Simulation summary

1. Hf6Rh7Al16 (Fm-3m): r²SCAN nearest-neighbour bond length d(Rh–Al) 2.49 Å, nearest-neighbour bond length d(Hf–Al) 2.83 Å